Ba2Ag3Ge5 [No. 115] by PBEsol, at 300 K with vibrations => volume at 300 K with vibrations by PBEsol 22.65 Å³ per atom